Calculated properties

| Formula | Space group | Case | Functional | Remark | Emission FWHM at 300 K for hole capture in charge state +3 [eV] |
|---|---|---|---|---|---|
| thorium oxyselenide | P4/nmm | interstitial thorium | r2SCAN with HSE06 band edges | further charges may be stable | 0.45 |